First-principles data

compound, symmetry, theory, result
LaRh2Zn4, I4/mmm, r²SCAN, net magnetic moment 0.00 μB per formula unit
Ag2SiS3, Imm2, r2SCAN+rVV10, total magnetic moment 0.00 μB per formula unit
Li2MgB4H, R-3m, r²SCAN, net moment per formula unit 0.00 μB
MoSn3V12, Pmmm, r²SCAN, net magnetic moment 0.00 μB per formula unit